Calculated properties

* wurtzstannite silver zinc tin sulfide: r²SCAN+rVV10 total spin moment per formula unit 0.00 μB
* Ca<sub>2</sub>LuInTe<sub>4</sub> (Cmmm, no. 65): r²SCAN net magnetic moment 0.00 μB per formula unit
* PbY<sub>2</sub>CoO<sub>6</sub> (P2<sub>1</sub>/c, no. 14): r²SCAN+U magnetic moment per formula unit 0.00 μB
* LaNiZn (Pnma, no. 62): r²SCAN net moment 0.00 μB/formula unit
* Mn<sub>3</sub>Cu<sub>3</sub>ZnAl<sub>5</sub> (P4mm, no. 99): SCAN (remark: another spin order may be lower) net moment per formula unit 8.27 μB
* CdIn<sub>2</sub>GeAs<sub>4</sub> (I-42m, no. 121): HSEsol total magnetic moment 0.00 μB/formula unit
* AgNb3O8 (C2/c): r²SCAN net magnetic moment 0.00 μB per formula unit
* NH<sub>4</sub>Tl<sub>3</sub>Ge<sub>4</sub>Cl<sub>12</sub> (P1, no. 1): r²SCAN+rVV10 total magnetization per formula unit 0.00 μ_B
* Sr<sub>3</sub>IrZn<sub>3</sub> (Cmcm, no. 63): r²SCAN+rVV10 total magnetic moment 0.00 μB/formula unit
* Ba<sub>2</sub>MgTi<sub>3</sub>O<sub>9</sub> (P4/mmm, no. 123): r²SCAN+rVV10 total spin moment 0.00 μB per formula unit
* SrY<sub>4</sub>Si<sub>3</sub>O<sub>13</sub> (P-6, no. 174): r²SCAN magnetic moment 0.00 μB per formula unit
* Hf9Cr4Co (P63/mmc): GGA-PBE magnetic moment per formula unit 0.20 μB